Simulation summary

r2SCAN+rVV10 run on monoclinic Ba3Sb2B4Se10 (space group C2) finished: cell volume = 1048 Å³, number of formula units Z = 2, volume per atom = 27.57 Å³
PBEsol run on CaCdSe2 (space group R-3m) finished: unit cell volume (hexagonal axes, Z = 3) = 287.2 Å³, volume per atom = 23.93 Å³
optB88-vdW run on hexagonal LaPdGa (space group P-6m2) finished: unit cell volume (Z = 1) = 68.97 Å³
SevenNet-0 (machine-learned potential) run on tetragonal InGa2P3 (space group I-4m2) finished: conventional cell volume = 270.1 Å³, number of formula units Z = 2
PET-OMat-S (machine-learned potential) run on orthorhombic MnFe6Pd (space group Pmm2) finished: unit cell volume = 97.91 Å³, number of atoms in the cell = 8
HISS+SOC run on rhombohedral Na2HfSeO6 (space group R-3) finished: unit-cell volume (hexagonal axes, 30 atoms) = 320.7 Å³, volume per atom = 10.69 Å³
PBE run on tetragonal PtTi (space group P4/mmm) finished: conventional cell volume (2 atoms) = 31.85 Å³
PET-OMAD-S (machine-learned potential) run on monoclinic Mg3ZnW4O16 (space group C2) finished: unit cell volume = 526.1 Å³, number of formula units Z = 2
HSEsol run on orthorhombic CsKPdAs2 (space group Cmcm) finished: cell volume (20 atoms) = 590.4 Å³
rMS-RPBEl run on CdPbSe2 (space group P4/mmm) finished: volume of the conventional unit cell (4 atoms) = 106.8 Å³
r2SCAN+rVV10 run on trigonal KInNbCl6 (space group P-31c) finished: unit cell volume (18 atoms) = 537.3 Å³, volume per atom = 29.85 Å³
HSEsol run on hexagonal AgRu2 (space group P6_3/mmc) finished: unit cell volume = 86.19 Å³, number of formula units Z = 2